PET-OMAD-S (machine-learned potential) run on half-Heusler YNiBi (F-43m) finished: mean linear expansion coefficient α at 300 K = 12.44 ppm/°C, average Grüneisen parameter at 300 K = 1.760, constant-pressure heat capacity at 300 K = 73.44 J/(mol K), S(298.15 K) = 112.92 J/(mol K)
PET-OMat, harmonic (on a structure that the potential relaxed and DFT didn't) run on cubic Sb1 Tc2 V1 (Fm-3m, cubic), element: Sb finished: upper edge divided by lower edge of the lowest-frequency gap in the phonon spectrum computed with a machine-learning force field (1 without a gap) = 1, zero-point energy from a machine-learned potential = 29.7 meV per atom, harmonic lattice entropy at 298 K from ML force field phonons = 134.4 J/(mol K), harmonic heat capacity at 298 K by a learned potential = 94.4 J/(mol K), antimony phonon band centre from a machine-learned interatomic potential = 161 cm^-1, √⟨u²⟩ per Cartesian direction for Sb at T = 298 K (machine-learned force field) = 0.065 Å
DFT-PBEsol run on B1 cadmium oxide (CdO) finished: mean linear expansion coefficient α at 300 K = 12.77 ppm/°C, average Grüneisen parameter at 300 K = 1.966, constant-pressure heat capacity at 300 K = 45.72 J/(mol K), S(298.15 K) = 57.04 J/(mol K); vs observed: linear thermal expansion coefficient 13.2 10⁻⁶/K (NaCl type, mean coefficient on heating, labelled alpha-1000), heat capacity 43 J/(mol K) (298 K), standard entropy 54.8 J/(mol K) (monteponite, 298.15 K)
a learned potential, quasi-harmonic to first order, at constant pressure, on a structure that the potential relaxed and DFT didn't run on delta-Ni5Ga3 finished: heat capacity at constant pressure at 300 K by a learned potential = 191.2 J/(mol K)
PET-OMAD-S (machine-learned potential) run on γ-TiAl (P4/mmm) finished: mean linear expansion coefficient α at 300 K = 9.961 ppm/°C, average Grüneisen parameter at 300 K = 1.366, constant-pressure heat capacity at 300 K = 45.14 J/(mol K), S(298.15 K) = 48.58 J/(mol K); vs observed: TiAl (δ): standard entropy 52.3 J/(mol K) (298 K); TiAl (γ, P4/mmm): linear thermal expansion coefficient 11 10⁻⁶/K (polycrystal, 300 K)
PBEsol, harmonic, at constant volume run on LuAlCO (P3m1), element: Al finished: isochoric heat capacity at T = 298 K from harmonic lattice dynamics (DFT-PBEsol) = 74.8 J/(mol K)
PBEsol, harmonic run on trigonal La2 O9 U2 (P-3m1, trigonal) finished: edge ratio ν_high/ν_low of the lowest-frequency vibrational band gap calculated with PBEsol (1 if no gap opens) = 1, PBEsol zero-point energy = 57.1 meV per atom, PBEsol vibrational entropy S_vib at 298 K = 287 J/(mol K), isochoric heat capacity at T = 298 K from harmonic lattice dynamics (DFT-PBEsol) = 264 J/(mol K)
DFT-PBEsol run on 4H-silver (Ag) (P63/mmc, hexagonal), initial structure: P63/mmc finished: S(298.15 K) = 41.65 J/(mol K); vs observed: Ag (fcc, Fm-3m): standard entropy 42.6 J/(mol K) (298 K)